hcp La (P63/mmc), -0.75% biaxial strain parallel to (10-10)
functional: DFT (r2SCAN)
remark: doubtful
average v_F: 3.110 10⁵ m/s

L12 Cu3Au (Pm-3m)
functional: DFT (PBE)
remark: doubtful
average v_F: 8.584 10⁵ m/s

PbSr (Cmcm), fixed SrSn cell
functional: DFT (PBEsol)
remark: doubtful
average v_F: 4.245 10⁵ m/s

In3Lu (Pm-3m)
functional: SCAN
remark: doubtful
average v_F: 7.638 10⁵ m/s

hexagonal close-packed Re
functional: vdW-DF-C09
remark: doubtful
average v_F: 5.238 10⁵ m/s

AuIn2Sn (P-6m2)
functional: DFT (PBE)
remark: doubtful
average v_F: 9.825 10⁵ m/s

Al2Cu (P4/mmm)
functional: DFT (PBE)
remark: doubtful
average v_F: 10.22 10⁵ m/s

beta′-ZnAu
functional: WC
remark: doubtful
average v_F: 15.46 10⁵ m/s